Calculated properties

compound & space group & system & method & isomeric shift of Sb referred to InSb [mm/s] & Sb quadrupole coupling constant [mm/s] & Sb-site V_zz [×10²¹ V/m²] & electric field gradient asymmetry η at the antimony nucleus \\
\hline
Ag2SbBr6 & Pnnm, No. 58 & 121Sb Mössbauer spectrum & r2SCAN+rVV10 & -7.11 & 0.82 & -1.87 & 0.44 \\
AgSbBr6 & P4_2/m, No. 84 & 121Sb Mössbauer spectrum & r2SCAN+rVV10 & 2.29 & 1.58 & -3.61 & 0.04 \\